Computed values

cubic Ir5NiS8 (F-43m) | DFT-r2SCAN | plasma frequency: 2.91 eV | rms Fermi velocity: 3.22 ×10⁵ m/s | resistivity times mean free path: 19.7 ×10⁻¹⁶ Ω m²
tetragonal Hg2CuBS4 (I-4) | DFT-r2SCAN | largest shear thickness coupling k2: 5.6 % | largest clamped film e31f: 0.66 C/m² | largest harvesting figure: 2.5 GPa